DFT results

formula & symmetry & method & remark & result \\
\hline
ScLiCl$_{2}$ & P6$_{3}$/mmc, No. 194 & r2SCAN+rVV10 & - & magnetic moment 0.00 μB/formula unit \\
W2NiAl5 & P4/mmm & DFT (LDA) & - & magnetic moment 0.00 μB/formula unit \\
Pd$_{2}$Mg$_{2}$Si & C2/c, No. 15 & DFT-r2SCAN & - & net moment per formula unit 0.00 μB \\
GdYO$_{3}$ & P3m1, No. 156 & DFT-r2SCAN & other calculations of this phase find no net moment & total magnetic moment per formula unit 7.0 μB \\
CaBa$_{3}$O$_{4}$ & R$\bar{3}$m, No. 166 & DFT-HSE06 & - & net moment 0.00 μB/formula unit \\
Fe2Pd3Ni & C2/m & rVV10 & another spin order may be lower & magnetic moment 7.51 μB per formula unit \\
UCuP2 & I4/mmm & HSE12s & - & total magnetic moment 1.98 μB per formula unit \\
Os$_{3}$Ni$_{4}$ & I4/mmm, No. 139 & DFT-r2SCAN & the magnetic order is undecided & magnetic moment 0.00 μB per formula unit \\
ZnBi$_{2}$F$_{8}$ & C2/m, No. 12 & DFT-r2SCAN & - & total spin moment 0.00 μB/formula unit \\
Ag$_{3}$TlO$_{3}$ & P$\bar{6}$2m, No. 189 & DFT-r2SCAN & - & magnetic moment 0.00 μB/formula unit \\
FeCr$_{2}$C$_{2}$ & Cmcm, No. 63 & DFT-r2SCAN & - & magnetic moment per formula unit 0.00 μB \\
Ga$_{2}$Pd$_{2}$La & I4/mmm, No. 139 & DFT-r2SCAN & - & magnetic moment 0.00 μB per formula unit \\
Pb$_{2}$CdCa & P4/mmm, No. 123 & DFT-r2SCAN & - & net magnetic moment 0.00 μB per formula unit \\
FeNi & Pm-3m & rev-vdW-DF2 & - & magnetic moment 3.38 μB per formula unit \\
Fe2PtAgNi4 & P4/mmm & HISS & another spin order may be lower & magnetic moment 10.78 μB/formula unit \\
ZrCuSbO$_{5}$ & P1, No. 1 & r2SCAN+rVV10 & the magnetic order is undecided & total spin moment 0.00 μB per formula unit \\
Cr$_{13}$Y$_{3}$B$_{2}$ & P6/mmm, No. 191 & DFT-PBE & - & total spin moment per formula unit 0.00 μB \\
SnPdMg & Pnma, No. 62 & DFT-PBE & - & net moment 0.00 μB/formula unit \\
HgSrSbH & P3m1, No. 156 & r2SCANh & - & total magnetic moment 0.00 μB/formula unit \\
RuBa$_{3}$O$_{6}$ & C2/m, No. 12 & GAM & other calculations of this phase find no net moment & net moment 2.0 μB per formula unit \\
GaPdIrFe & F$\bar{4}$3m, No. 216 & HSE12s & doubtful; another spin order may be lower & magnetic moment per formula unit 4.41 μB \\
Sn$_{7}$FeNb$_{10}$ & P$\bar{3}$1m, No. 162 & DFT-PBE & another spin order may be lower & total magnetic moment 2.09 μB per formula unit \\
RhZnF$_{6}$ & R$\bar{3}$, No. 148 & DFT-r2SCAN & - & net moment per formula unit 1.00 μB \\
TaPd5Al2 & I4/mmm & DFT-r2SCAN & - & net moment per formula unit 0.18 μB \\